{"compound": "Mo2N3", "space_group": "Cm", "method": "r2SCAN", "average Bader charge of Mo [e]": 1.88, "average Bader charge of N [e]": -1.25}
{"compound": "Y6Co2In", "space_group": "Immm", "method": "r2SCAN", "average Bader charge of Y [e]": 1.08, "average Bader charge of Co [e]": -2.02, "average Bader charge of In [e]": -2.41}
{"compound": "C18H4F4N4S4", "space_group": "P-1", "method": "r2SCAN+rVV10", "average Bader charge of C [e]": 0.34, "average Bader charge of H [e]": 0.13, "average Bader charge of N [e]": -1.27, "average Bader charge of S [e]": 0.29, "average Bader charge of F [e]": -0.68}
{"compound": "NaLiGeSe3", "space_group": "Cmcm", "method": "r2SCAN+rVV10", "average Bader charge of Na [e]": 0.87, "average Bader charge of Li [e]": 0.90, "average Bader charge of Ge [e]": 0.96, "average Bader charge of Se [e]": -0.91}